Co₂Pt (Cmcm, #63), under uniaxial strain of -2.4% in the [100] direction; PBEsol; distance from Co to its farthest first-shell neighbor 2.666 Å; average strain perpendicular to the loading direction 0.882 %